First-principles data

Crystal; Space group; Case; Method; Remark; Result
hafnium trisulfide (HfS3); No. 11; hole transport; HSE06 + SOC; -; "peak τ-scaled power factor σS²/τ at room temperature 16 ×10¹⁰ W/(m K² s); peak τ-scaled power factor σS²/τ at 600 K 34 ×10¹⁰ W/(m K² s); peak τ-scaled power factor σS²/τ at 900 K 53 ×10¹⁰ W/(m K² s)"
Bi2CdPtO6; No. 146; -; r²SCAN + SOC; -; electronic band gap at the r2SCAN+SOC level 1.16 eV
Mg3NiO4; Pm-3m; temperature: 300, mass of: Ni, mass: 24.3; Boltzmann equation in r²SCAN+U, with Ni's mass set to 24.3; without scattering by spins; "orientation-averaged phonon thermal conductivity at room temperature from the Boltzmann transport equation using r²SCAN+U and a modified mass for one element 58.98 W/m-K; lattice thermal conductivity along the most conductive direction at room temperature from the Boltzmann transport equation (r2SCAN+U, atomic mass of one element changed) 58.98 W/m-K; lattice thermal conductivity along the least conductive direction at room temperature (BTE, r2SCAN+U, atomic mass of one element modified) 58.98 W/m-K; ratio of κph in the most conductive direction to that in the least conductive at room temperature with one element assigned a different mass (BTE, r2SCAN with Hubbard U) 1.00; average κL without isotope scattering at room temperature (r2SCAN+U BTE, one element's mass changed) 65.11 W/m-K; a-axis lattice thermal conductivity at room temperature (BTE, r2SCAN+U, atomic mass of one element modified) 58.98 W/m-K"
uranium dialuminide (UAl2); No. 227; -; r²SCAN; -; "U-site Vzz 0.00 ×10²¹ V/m²; Al-site Vzz 1.38 ×10²¹ V/m²; EFG asymmetry parameter η at the Al site 0.00; absolute value of eQV_zz/h at the aluminum nucleus 4.90 MHz; frequency of the uppermost Al NQR line 1.47 MHz"